| compound | space group | functional | remark | result |
|---|---|---|---|---|
| KFeTi3O8 | Cm | r²SCAN+U | - | net moment 0.00 μB/formula unit |
| Li4LuTaO6 | Imm2 | HSE06 | - | total spin moment 0.00 μB/formula unit |
| SrLa3Cr2Ru2O12 | P1 | r2SCAN | - | net magnetic moment 3.0 μB/formula unit |
| K3CrO8 | I-42m | PBEsol | - | total magnetic moment per formula unit 1.00 μB |
| Ag2Mn2TaS6 | C2/m | r2SCAN | - | magnetic moment per formula unit 0.00 μB |
| Lu2Fe17 | R-3m | PBEsol | - | total magnetic moment 30.31 μB per formula unit |
| MnCu2 | Pnma | r2SCAN | - | magnetic moment 0.00 μB per formula unit |
| Ba2InIrO6 | C2/m | r2SCAN | - | magnetic moment 2.0 μB/formula unit |
| LiBa2EuCu4O8 | Amm2 | r2SCAN | - | total magnetic moment 0.00 μB/formula unit |
| Li2(NH3)Te | P2_1/c | vdW-DF3-opt2 | - | total magnetic moment 0.00 μB/formula unit |
| CaPb2IrO6 | P2_1/c | r2SCAN | - | total spin moment 0.00 μB/formula unit |
| Pd2Ni5 | Immm | optB88-vdW | another spin order may be lower | total magnetic moment per formula unit 3.97 μB |
| PbOsF7 | P-1 | r²SCAN+rVV10 | - | total magnetic moment 0.00 μB per formula unit |
| Li2SnTe3 | C2/m | r²SCAN+rVV10 | - | net magnetic moment per f.u. 0.00 Bohr magnetons |
| Ag2MgGeTe4 | R-3m | r²SCAN+rVV10 | - | total magnetic moment per formula unit 0.00 μB |
| Mn3Sn2Ge | P6/mmm | r2SCAN | - | net magnetic moment 7.52 μB per formula unit |